r²SCAN+rVV10 with HSE06 band edges predicts that TiAlN₂ (001) [P4/mmm] [rock salt (100)] on top of ZnSnAs₂ (100) [I4̄2d] (remark: this method failed a lab check: a barrier's change between two metals on one substrate) has a Schottky barrier height for electrons of 0.00 eV and a Schottky barrier height for holes of 0.64 eV. r²SCAN+rVV10 with HSE06 band edges gives Pm-3m CoAl(100) on P21/c ZnAs2(100) (remark: this method failed a lab check: a barrier's change between two metals on one substrate) a Schottky barrier height for electrons of 0.24 eV and a Schottky barrier height for holes of 0.64 eV. r²SCAN+rVV10 with HSE06 band edges predicts that LuMg (110) [Pm3̄m] on top of Sr₃GeO (100) [Pnma] (remark: this method failed a lab check: a barrier's change between two metals on one substrate) has a Schottky barrier height for electrons of 0.822 eV and a Schottky barrier height for holes of -0.165 eV. r²SCAN with HSE06 band edges predicts that the Ti₂In₅/Si (100) metal-semiconductor junction (remark: this method failed its lab check) has a Schottky barrier height for electrons of 0.43 eV and a Schottky barrier height for holes of 0.69 eV. r²SCAN+rVV10 with HSE06 band edges predicts that Au (111)/ML WSi₂N₄ (remark: this method failed a lab check: a barrier's change between two contacts, against spectra) has a Schottky barrier height for electrons of 1.449 eV and a Schottky barrier height for holes of 1.245 eV. r²SCAN with hybrid band edges gives amorphous Sn0.8Lu0.2O1.9 on 4H-SiC (remark: a learned potential made the glass; this method failed a lab check: barrier for electrons) a conduction band offset (barrier for electrons) of -1.808 eV. r²SCAN+rVV10 with HSE06 band edges predicts that Ni (111) in contact with orthorhombic perovskite-structured LaInO₃ (100) has a Schottky barrier height for electrons of 1.64 eV. r²SCAN+rVV10 with HSE06 band edges predicts that W (110) in contact with HfO₂ (111) (baddeleyite type) has a Schottky barrier height for electrons of 1.82 eV. r²SCAN+rVV10 with HSE06 band edges predicts that Rh (110) [Fm3̄m] on top of CuAlS₂ (110) [I4̄2d] (remark: this method failed a lab check: a barrier's change between two metals on one substrate) has a Schottky barrier height for electrons of 1.74 eV and a Schottky barrier height for holes of 1.40 eV. r²SCAN+rVV10 with HSE06 band edges predicts that NiAl (110)/ML GaS (remark: this method failed a lab check: a barrier's change between two contacts, against spectra) has a Schottky barrier height for electrons of 1.10 eV and a Schottky barrier height for holes of 2.17 eV. r²SCAN with HSE06 band edges gives Au5Sn on 6H-SiC(0001) (remark: this method failed its lab check) a Schottky barrier height for electrons of 1.17 eV and a Schottky barrier height for holes of 1.74 eV. r²SCAN+rVV10 with HSE06 band edges gives LaGa₂ (101̄2) [P6/mmm] on top of BaTiO₃ (100) [P4mm] (remark: this method failed a lab check: a barrier's change between two metals on one substrate) a Schottky barrier height for electrons of 0.06 eV and a Schottky barrier height for holes of 3.22 eV. r²SCAN with HSE06 band edges predicts that the Sc₃In/Ge (111) metal-semiconductor junction (remark: this method failed its lab check) has a Schottky barrier height for electrons of 0.38 eV and a Schottky barrier height for holes of 0.27 eV. r²SCAN with hybrid band edges predicts that amorphous Al0.9Nb0.1O1.6 on 4H-SiC (remark: a learned potential made the glass; this method failed a lab check: barrier for electrons) has a conduction band offset (barrier for electrons) of 0.729 eV. HSE06 gives an interstitial F atom at the interface between C54-TiSi₂(311) and the Si(111) substrate (1.3 x 10^14 cm^-2) (remark: another sort of site lies lower; an idealized interface; the same calculation in r2SCAN failed its lab check) an electron injection barrier at the contact of 0.43 eV and a p-type Schottky barrier height of 0.72 eV. r²SCAN+rVV10 with HSE06 band edges gives Ni₃Se₂ (011̄2) [R32] on top of InP (110) [F4̄3m] (remark: this method failed a lab check: a barrier's change between two metals on one substrate) a Schottky barrier height for electrons of 0.41 eV and a Schottky barrier height for holes of 0.98 eV.